First-principles data

When SrPd2Ga2 (space group P4/nmm) is calculated with r2SCAN, the cell volume V (Z = 2) is 199.4 Å³.

We ran r2SCAN on YCoAl2 (space group Cmcm) and found that its unit-cell volume is 282.3 Å³ and its number of formula units Z is 4.

When SrCoOS (space group Pmmm) is calculated with revPBE, the conventional cell volume is 75.45 Å³ and the number of formula units Z is 1.

We ran PBEsol on Li2WF6 (space group P312) and found that its volume of the unit cell is 99.79 Å³ and its number of atoms in the cell is 9.

When K2ZrMoO6 (space group Fm-3m) is calculated with r2SCAN, the unit cell volume is 522.0 Å³ and the number of atoms in the cell is 40.

We ran PBEsol on CsKNa2SeTe (space group P4mm) and found that its volume of the conventional unit cell is 201.9 Å³, its number of atoms in the cell is 6 and its volume per atom is 33.66 Å³.

When Nb5Co (space group Cmmm) is calculated with PET-OMat-S (machine-learned potential), the unit-cell volume (Z = 2) is 204.5 Å³.

We ran PBEsol on Mg2Sb2S4BrCl (space group Cm) and found that its volume of the conventional unit cell is 446.3 Å³ and its number of formula units Z is 2.

We ran HSE06 on Na2SrAsF (space group P4/mmm) and found that its cell volume is 106.1 Å³ and its number of atoms in the cell is 5.

We ran PBEsol on TaNbC2 (space group Pmma) and found that its volume of the conventional unit cell is 87.64 Å³ and its number of atoms in the cell is 8.

When Y2ZnGe2 (space group P4/mbm) is calculated with r2SCAN, the cell volume V is 211.8 Å³, the number of atoms in the cell is 10 and the volume per atom is 21.18 Å³.

When NaLiTa2O6 (space group R3) is calculated with PBE, the unit cell volume (hexagonal axes) is 374.1 Å³ and the number of atoms in the cell is 30.

We ran SevenNet-l3i5 (machine-learned potential) on 15R-SiC and found that its unit cell volume (hexagonal axes) is 314.8 Å³ and its number of atoms in the cell is 30.

We ran Stillinger-Weber (force field) on CdHg2STe2 (space group P3m1) and found that its unit-cell volume (6 atoms) is 183.3 Å³.

We ran SevenNet-0 (machine-learned potential) on Ni2Sn (space group P63/mmc) and found that its unit cell volume is 84.33 Å³ and its number of formula units Z is 2.

When La4Cu3RuO12 (space group P-1) is calculated with r2SCAN, the volume of the conventional unit cell (20 atoms) is 242.6 Å³.